Calculated properties

N on O's site in Rb2Na3ReO6 [C2/m] (site 8j at 0.22 0.37 0.7, in the growth that favours it most) was studied in r2SCAN with HSE06 band edges, where its E_f(q = +2, E_F = E_VBM) equals -1.20 eV, its E_f(q = +1, E_F = E_VBM) equals 0.41 eV, its E_f(q = 0, E_F = E_VBM) equals 2.34 eV and its E_f(q = -1, E_F = E_VBM) equals 4.42 eV.
Within r2SCAN with HSE06 band edges, a copper-on-scandium antisite defect (Cu_Sc) in Cu2ScInO4 [P-3m1, #164] (growth conditions most conducive to defect formation) is found to have an E_f(q = -1, E_F = E_VBM) of 2.07 eV and an E_f(q = -2, E_F = E_VBM) of 4.41 eV.
Fluorine substituting for oxygen (F_O) in Sr2(NO3)(OH)3 [P-62m, #189] (3f position, fractional coordinates 0.81, 0, 0, host decomposition products as atomic reservoirs) was studied in r2SCAN with HSE06 band edges, where its E_f(q = +1, E_F = E_VBM) equals 1.88 eV, its E_f(q = 0, E_F = E_VBM) equals 2.15 eV and its E_f(q = -1, E_F = E_VBM) equals 4.98 eV.
Interstitial silicon (Si_i) in Ca5Si2N6 [C2/m, #12] (growth conditions most conducive to defect formation) was studied in r2SCAN with HSE06 band edges, where its E_f(q = +4, E_F = E_VBM) equals -2.85 eV, its E_f(q = +1, E_F = E_VBM) equals 2.62 eV, its E_f(q = 0, E_F = E_VBM) equals 4.67 eV, its E_f(q = -1, E_F = E_VBM) equals 7.01 eV and its E_f(q = -2, E_F = E_VBM) equals 10.05 eV.
A hydrogen interstitial (H_i) in LaNb7O12 [P21/c, #14] (growth conditions most conducive to defect formation) was studied in r2SCAN with HSE06 band edges, where its E_f(q = +1, E_F = E_VBM) equals -0.51 eV, its E_f(q = 0, E_F = E_VBM) equals 0.65 eV and its E_f(q = -1, E_F = E_VBM) equals 1.96 eV.
Carbon substituting for gallium (C_Ga) in zinc-blende GaAs [F-43m, #216] (growth conditions most conducive to defect formation) was studied in r2SCAN with HSE06 band edges, where its E_f(q = +1, E_F = E_VBM) equals 3.33 eV, its E_f(q = 0, E_F = E_VBM) equals 4.20 eV, its E_f(q = -1, E_F = E_VBM) equals 5.39 eV and its E_f(q = -2, E_F = E_VBM) equals 7.11 eV.
Within r2SCAN with HSE06 band edges, zirconium substituting for lutetium (Zr_Lu) in NaLuS2 [R-3m, #166] (growth conditions most conducive to defect formation) (remark: further charges may be stable) is found to have an E_f(q = +1, E_F = E_VBM) of -2.08 eV, an E_f(q = -1, E_F = E_VBM) of 3.48 eV and an E_f(q = -2, E_F = E_VBM) of 7.04 eV.
Interstitial tin (Sn_i) in Ag2SnSe3 [Imm2, #44] (growth conditions most conducive to defect formation) was studied in r2SCAN+rVV10 with HSE06 band edges (remark: further charges may be stable), where its E_f(q = +1, E_F = E_VBM) equals 1.23 eV and its E_f(q = 0, E_F = E_VBM) equals 1.28 eV.
Within r2SCAN+rVV10 with HSE06 band edges, a hydrogen interstitial (H_i) in BaAgSb [P63/mmc, #194] (growth conditions most conducive to defect formation) is found to have an E_f(q = +1, E_F = E_VBM) of 1.62 eV, an E_f(q = 0, E_F = E_VBM) of 0.99 eV and an E_f(q = -1, E_F = E_VBM) of 0.99 eV.
Within r2SCAN with HSE06 band edges, a lithium interstitial (Li_i) in Ba(PF6)F [P-1, #2] (growth conditions most conducive to defect formation) (remark: further charges may be stable) is found to have an E_f(q = +1, E_F = E_VBM) of -3.76 eV.
O vacancy in BaGa(BO3)F2 [P63/m] (in the growth that favours it most) was studied in r2SCAN with HSE06 band edges (remark: further charges may be stable), where its E_f(q = +2, E_F = E_VBM) equals -4.68 eV, its E_f(q = +1, E_F = E_VBM) equals -0.85 eV and its E_f(q = 0, E_F = E_VBM) equals 1.82 eV.
O on S's site in Co3InSnS2 [R-3m] (in the growth that favours it most) was studied in r2SCAN with HSE06 band edges, where its E_f(q = +1, E_F = E_VBM) equals 0.84 eV and its E_f(q = 0, E_F = E_VBM) equals 1.14 eV.
Within r2SCAN with HSE06 band edges, aluminum substituting for titanium (Al_Ti) in baddeleyite TiO2 (growth conditions most conducive to defect formation) is found to have an E_f(q = +1, E_F = E_VBM) of 1.79 eV, an E_f(q = 0, E_F = E_VBM) of 2.26 eV and an E_f(q = -1, E_F = E_VBM) of 2.79 eV.
Within r2SCAN+rVV10 with HSE06 band edges, a magnesium vacancy (V_Mg) in Mg2Al2S5 [P-3m1, #164] (growth conditions most conducive to defect formation) (remark: further charges may be stable) is found to have an E_f(q = +4, E_F = E_VBM) of 1.48 eV, an E_f(q = +3, E_F = E_VBM) of 1.30 eV, an E_f(q = +2, E_F = E_VBM) of 1.36 eV, an E_f(q = 0, E_F = E_VBM) of 2.50 eV, an E_f(q = -1, E_F = E_VBM) of 3.10 eV and an E_f(q = -2, E_F = E_VBM) of 4.41 eV.
Within r2SCAN+rVV10 with HSE06 band edges, Bi vacancy in Bi4SnS7 [P-3m1] (site 2d at 1/3 2/3 0.16, in the growth that favours it most) (remark: further charges may be stable) is found to have an E_f(q = +3, E_F = E_VBM) of 1.24 eV, an E_f(q = +2, E_F = E_VBM) of 0.93 eV, an E_f(q = +1, E_F = E_VBM) of 1.24 eV, an E_f(q = -1, E_F = E_VBM) of 2.17 eV, an E_f(q = -2, E_F = E_VBM) of 2.74 eV and an E_f(q = -3, E_F = E_VBM) of 2.90 eV.
Within r2SCAN with HSE06 band edges, Zn vacancy in ZnAl10O16 [R3m] (in the growth that favours it most) is found to have an E_f(q = +4, E_F = E_VBM) of 2.08 eV, an E_f(q = +2, E_F = E_VBM) of 2.42 eV, an E_f(q = -1, E_F = E_VBM) of 5.41 eV and an E_f(q = -2, E_F = E_VBM) of 8.08 eV.
Tin substituting for bismuth (Sn_Bi) in BiCuO2 [P21/m, #11] (growth conditions most conducive to defect formation) was studied in r2SCAN+rVV10 with HSE06 band edges, where its E_f(q = +1, E_F = E_VBM) equals 0.74 eV, its E_f(q = 0, E_F = E_VBM) equals 1.88 eV and its E_f(q = -1, E_F = E_VBM) equals 3.07 eV.
A nitrogen vacancy (V_N) in beta-Si3N4 [P63/m, #176] (2c (1/3, 2/3, 0.25), at the chemical potentials most favorable to the defect) was studied in r2SCAN with HSE06 band edges (remark: further charges may be stable), where its E_f(q = +1, E_F = E_VBM) equals 0.68 eV, its E_f(q = 0, E_F = E_VBM) equals 3.55 eV, its E_f(q = -1, E_F = E_VBM) equals 6.88 eV, its E_f(q = -2, E_F = E_VBM) equals 12.20 eV and its E_f(q = -3, E_F = E_VBM) equals 17.72 eV.
Within r2SCAN with HSE06 band edges, a Sm substitutional on Sc in Sc4Ba3O9 [R-3m, rhombohedral] (Wyckoff position 6c at (0, 0, 0.16), growth conditions giving the defect its lowest formation energy) (remark: further charges may be stable) is found to have an E_f(q = -1, E_F = E_VBM) of 5.05 eV.
Within r2SCAN+rVV10 with HSE06 band edges, As vacancy in Al4SbAs3 [P-43m] (in the growth that favours it most) is found to have an E_f(q = +3, E_F = E_VBM) of 1.99 eV, an E_f(q = +2, E_F = E_VBM) of 2.15 eV, an E_f(q = +1, E_F = E_VBM) of 1.98 eV, an E_f(q = 0, E_F = E_VBM) of 2.75 eV and an E_f(q = -1, E_F = E_VBM) of 3.26 eV.
An arsenic vacancy (V_As) in ZnGa2SiAs4 [I-42m, #121] (growth conditions most conducive to defect formation) was studied in r2SCAN with HSE06 band edges, where its E_f(q = -3, E_F = E_VBM) equals 5.94 eV.
Within r2SCAN with HSE06 band edges, interstitial tantalum (Ta_i) in AlTaO4 [C2/m, #12] (growth conditions most conducive to defect formation) is found to have an E_f(q = +5, E_F = E_VBM) of -12.84 eV, an E_f(q = +4, E_F = E_VBM) of -10.55 eV, an E_f(q = +3, E_F = E_VBM) of -7.63 eV, an E_f(q = +2, E_F = E_VBM) of -3.83 eV, an E_f(q = +1, E_F = E_VBM) of 0.01 eV and an E_f(q = 0, E_F = E_VBM) of 4.60 eV.
Carbon substituting for oxygen (C_O) in ilmenite-type CuVO3 [R-3, #148] (growth conditions most conducive to defect formation) was studied in r2SCAN with HSE06 band edges, where its E_f(q = -1, E_F = E_VBM) equals 5.99 eV and its E_f(q = -2, E_F = E_VBM) equals 6.97 eV.
Within r2SCAN+rVV10 with HSE06 band edges, fluorine substituting for selenium (F_Se) in Cu2HgSiTe3Se [Cm, #8] (growth conditions most conducive to defect formation) is found to have an E_f(q = +1, E_F = E_VBM) of 1.31 eV, an E_f(q = 0, E_F = E_VBM) of 2.01 eV and an E_f(q = -1, E_F = E_VBM) of 2.80 eV.